Computed values

[r2SCAN] scandium hafnium zirconium arsenide ScHfZr2As4 (P2/m): V/N = 20.1 Å3/atom
[r2SCAN] Sr4Pt3Au (Pmm2): mean atoms-in-molecules (AIM) charge on Sr = 1.36 e, mean atoms-in-molecules (AIM) charge on Pt = -1.44 e, mean atoms-in-molecules (AIM) charge on Au = -1.14 e